NiAs-type IrSn / PET-OMAD-S (machine-learned potential) / c$_{44}$: 104.3 GPa / Hill-averaged Poisson ratio: 0.360 / polycrystalline longitudinal sound velocity: 4.157 km/s / polycrystalline shear wave velocity: 1.943 km/s / Debye temperature from elastic constants: 243.4 K
tetragonal intermetallic La$_2$Ru$_3$CoAl$_4$ (space group P$\bar{4}$m2) / PET-OMat-S (machine-learned potential) / c$_{44}$: 19.86 GPa / Hill-averaged Poisson ratio: 0.359 / polycrystalline longitudinal sound velocity: 4.593 km/s / polycrystalline shear wave velocity: 2.151 km/s / Debye temperature from elastic constants: 270.3 K
L12 Cu3Al (space group Pm-3m) / PBEsol / c$_{44}$: 98.04 GPa / Hill-averaged Poisson ratio: 0.342
tetragonal Ni$_5$SiP (space group P4/mmm) / MACE-MPA-0 (machine-learned potential) / c$_{44}$: 110.2 GPa / Hill-averaged Poisson ratio: 0.315 / polycrystalline longitudinal sound velocity: 6.438 km/s / polycrystalline shear wave velocity: 3.347 km/s / Debye temperature from elastic constants: 497.3 K
B4NP2As (space group P3m1) / PET-MAD-S 1.6 (machine-learned potential) / c$_{44}$: 123.7 GPa / Hill-averaged Poisson ratio: 0.232 / empirically predicted hardness H$_V$: 16.78 GPa / polycrystalline longitudinal sound velocity: 9.237 km/s / polycrystalline shear wave velocity: 5.458 km/s / Debye temperature from elastic constants: 814.4 K
tetragonal manganese palladium gold antimonide Mn$_2$PdAuSb$_2$ (space group P$\bar{4}$m2) / MACE-MPA-0 (machine-learned potential) / c$_{44}$: 22.57 GPa / Hill-averaged Poisson ratio: 0.406 / polycrystalline longitudinal sound velocity: 3.459 km/s / polycrystalline shear wave velocity: 1.377 km/s / Debye temperature from elastic constants: 167.7 K
tetragonal Cu$_2$MgGeSe$_4$ (space group I$\bar{4}$) / PBEsol / c$_{44}$: 31.76 GPa / Hill-averaged Poisson ratio: 0.336 / polycrystalline longitudinal sound velocity: 4.349 km/s / polycrystalline shear wave velocity: 2.160 km/s / Debye temperature from elastic constants: 256.5 K
cubic intermetallic ZrNbMoPd (space group F$\bar{4}$3m) / PBEsol / c$_{44}$: 73.95 GPa / polarization-averaged intraband plasma energy: 4.403 eV / mean ρ$_0$ × λ over crystal directions: 10.34 10⁻¹⁶ Ω m² / Hill-averaged Poisson ratio: 0.345 / polycrystalline longitudinal sound velocity: 5.433 km/s / polycrystalline shear wave velocity: 2.642 km/s
MgPbSnS3 (space group P3m1) / PBEsol / c$_{44}$: 45.78 GPa / Hill-averaged Poisson ratio: 0.286 / polycrystalline longitudinal sound velocity: 4.434 km/s / polycrystalline shear wave velocity: 2.429 km/s / Debye temperature from elastic constants: 286.2 K
rhombohedral zinc germanium nitride (ZnGeN$_2$) (space group R$\bar{3}$m) / SevenNet-l3i5 (machine-learned potential) / c$_{44}$: 5.76 GPa / Hill-averaged Poisson ratio: 0.410 / polycrystalline longitudinal sound velocity: 6.144 km/s / polycrystalline shear wave velocity: 2.394 km/s / Debye temperature from elastic constants: 374.5 K
Co5Cu (space group P-6m2) / EAM (force field) / c$_{44}$: 59.62 GPa / Hill-averaged Poisson ratio: 0.332 / polycrystalline longitudinal sound velocity: 5.410 km/s / polycrystalline shear wave velocity: 2.712 km/s / Debye temperature from elastic constants: 404.4 K
rhombohedral manganese zinc tin oxide MnZnSn$_2$O$_6$ (space group R3) / rigid-ion Morse (force field) / c$_{44}$: 44.22 GPa / Hill-averaged Poisson ratio: 0.307 / polycrystalline longitudinal sound velocity: 5.853 km/s / polycrystalline shear wave velocity: 3.087 km/s / Debye temperature from elastic constants: 453.0 K
hexagonal Ca$_2$Zn$_2$Sb$_2$O (space group P6$_3$/mmc) / PET-OMAD-S (machine-learned potential) / c$_{44}$: 29.64 GPa / Hill-averaged Poisson ratio: 0.298 / polycrystalline longitudinal sound velocity: 4.248 km/s / polycrystalline shear wave velocity: 2.280 km/s / Debye temperature from elastic constants: 271.3 K
tetragonal francium lutetium fluoride Fr$_3$LuF$_6$ (space group I4/m) / PET-MAD-S 1.6+D3(BJ) (machine-learned potential) / c$_{44}$: 2.14 GPa / Hill-averaged Poisson ratio: 0.379
Cu3In2Ge (space group P6/mmm) / MACE-MPA-0 (machine-learned potential) / c$_{44}$: 20.33 GPa / Hill-averaged Poisson ratio: 0.359 / polycrystalline longitudinal sound velocity: 3.819 km/s / polycrystalline shear wave velocity: 1.791 km/s / Debye temperature from elastic constants: 227.7 K
In4As3Sb (space group P-4m2) / PBEsol / c$_{44}$: 32.14 GPa / Hill-averaged Poisson ratio: 0.301 / empirically predicted hardness H$_V$: 3.676 GPa / polycrystalline longitudinal sound velocity: 3.889 km/s / polycrystalline shear wave velocity: 2.074 km/s / Debye temperature from elastic constants: 223.1 K